First-principles data

We ran r2SCAN meta-GGA on orthorhombic Ga4Au5Ba2 [No. 69] and found that its magnitude of the Ga quadrupole coupling constant is 19.4 MHz and its maximum gallium nuclear quadrupole resonance (NQR) frequency is 10.9 MHz.